Calculated properties

## TlGeBrI2 (Cm)
DFT-PBEsol results
unit cell volume (Z = 2): 388.5 Å³

## ZnSrF4 (Cmc21)
DFT-r2SCAN results
unit cell volume (24 atoms): 328.1 Å³

## Mo2CuYO8 (P-1)
PET-OMat-S (machine-learned potential) results
unit cell volume: 157.8 Å³
number of formula units Z: 1

## Co4Nb3Ge4 (Immm)
SevenNet-l3i5 (machine-learned potential) results
unit cell volume: 310.3 Å³
number of atoms in the cell: 22
volume per atom: 14.11 Å³

## Bi2Y2BaO (P4/mmm)
r²SCAN+rVV10 results
unit cell volume: 175.0 Å³
number of formula units Z: 1

## Cd2MgGe3As6 (C2)
DFT-r2SCAN results
unit cell volume (Z = 2): 602.0 Å³

## VRuCoGa (F-43m)
MACE-MPA-0 (machine-learned potential) results
unit cell volume (Z = 4): 205.5 Å³
volume per atom: 12.84 Å³

## SnCSi (P3m1)
DFT-PBEsol results
unit cell volume: 216.5 Å³
number of formula units Z: 4

## Rb2Mg2BiAs (Imma)
DFT-r2SCAN results
unit cell volume: 782.2 Å³
number of atoms in the cell: 24

## CaMgZn2O4 (Cmc21)
DFT-r2SCAN results
unit cell volume (32 atoms): 417.0 Å³

## TiMnFeAl (F-43m)
DFT-PBEsol results
unit cell volume: 197.9 Å³
number of formula units Z: 4
volume per atom: 12.37 Å³

## P4NI (P3m1)
rev-vdW-DF2 results
unit cell volume: 240.3 Å³
number of formula units Z: 2
volume per atom: 20.03 Å³